Calculated properties

According to r2SCAN, monoclinic lanthanum nickel carbide La3NiC4 (C2/m) has an interband contribution to ε_2 at 0.5 eV of 35, an interband contribution to ε_2 at 0.75 eV of 41, an interband contribution to ε_2 at 1 eV of 36, an interband contribution to ε_2 at 1.25 eV of 26, an interband contribution to ε_2 at 1.5 eV of 18 and an interband contribution to ε_2 at 2 eV of 9.2.